Sr2RuO5 (Pnma) by r2SCAN => Pugh ratio (K/G) 1.97, longitudinal wave velocity 5.47 km s⁻¹, shear sound velocity 3.01 km s⁻¹, v_m 3.35 km s⁻¹, characteristic Debye temperature Θ 422 K, minimal lattice thermal conductivity (k_min) 1.1 W m⁻¹ K⁻¹
ordered Rb0.5Na0.5HgBr3 (R-3) by r2SCAN with spin–orbit coupling => valence-band spin splitting 0.00 meV, spin-splitting coefficient α_VB 0.00 eV Å, conduction-band spin splitting 0.00 meV, conduction-band spin-splitting coefficient α 0.00 eV Å